{"compound": "zinc-blende ZnSe", "space_group": "F-43m", "method": "r2SCAN, harmonic, at constant volume", "harmonic vibrational heat capacity at 298 K calculated with r2SCAN [J/(mol K)]": 47.2, "lab value": "heat capacity 49 J/(mol K) (300 K)"}
{"compound": "ScTe2", "space_group": "P-3m1, no. 164", "method": "r2SCAN+rVV10, harmonic, at constant volume", "harmonic vibrational heat capacity at 298 K calculated with r2SCAN [J/(mol K)]": 72.0}
{"compound": "SrZn5", "space_group": "P6/mmm, no. 191", "method": "r2SCAN, harmonic, at constant volume", "harmonic vibrational heat capacity at 298 K calculated with r2SCAN [J/(mol K)]": 145.2}
{"compound": "ZnInAsSe", "space_group": "R3m, no. 160", "method": "r2SCAN+rVV10, harmonic, at constant volume", "harmonic vibrational heat capacity at 298 K calculated with r2SCAN [J/(mol K)]": 94.8}
{"compound": "ZrMo2O8", "space_group": "C2/m, no. 12", "method": "r2SCAN+rVV10, harmonic, at constant volume", "harmonic vibrational heat capacity at 298 K calculated with r2SCAN [J/(mol K)]": 204, "lab value": "ZrMo2O8 (cubic, Pa-3): heat capacity 210.06 J/(mol K) (298.15 K)"}
{"compound": "Cs2HfS3", "space_group": "Cmcm", "method": "r2SCAN, harmonic, at constant volume", "harmonic vibrational heat capacity at 298 K calculated with r2SCAN [J/(mol K)]": 140.4}
{"compound": "Sc3TaN4", "space_group": "P6_3/mmc, no. 194", "method": "r2SCAN, harmonic, at constant volume", "harmonic vibrational heat capacity at 298 K calculated with r2SCAN [J/(mol K)]": 145.6}
{"compound": "ZnTi3N2", "space_group": "P6_3/mmc, no. 194", "method": "r2SCAN, harmonic, at constant volume", "harmonic vibrational heat capacity at 298 K calculated with r2SCAN [J/(mol K)]": 117.6}
{"compound": "Ca4Sc3N5", "space_group": "R-3m, no. 166", "method": "r2SCAN+rVV10, harmonic, at constant volume", "harmonic vibrational heat capacity at 298 K calculated with r2SCAN [J/(mol K)]": 244}
{"compound": "In2TeSe4", "space_group": "I4/m, no. 87", "method": "r2SCAN, harmonic, at constant volume", "harmonic vibrational heat capacity at 298 K calculated with r2SCAN [J/(mol K)]": 168.0}